First-principles data

| crystal | symmetry | system | functional | remark | result |
|---|---|---|---|---|---|
| Gd₇O₁₂ | R-3 | - | r2SCAN meta-GGA | metallic, and in good metals electrons carry most of the heat | bulk over shear modulus 4.49; longitudinal sound speed 4.83 km/s; transverse sound speed 2.00 km/s; mean sound speed 2.26 km/s; Debye temperature 275 K; minimum lattice thermal conductivity 0.82 W/(m K) |
| Nb₃MnRu₄ | Pmmm | - | r2SCAN meta-GGA | - | states at the Fermi level 0.47 per eV per atom |
| BiHf₄Zr₃O₁₆ | P1 | - | r2SCAN meta-GGA | - | formation energy -3.4 eV per atom |
| Tb3WO6(BO3) | P63 | interstitial H | r2SCAN with HSE06 band edges | - | emission width at 300 K (hole capture at charge 0) 0.68 eV |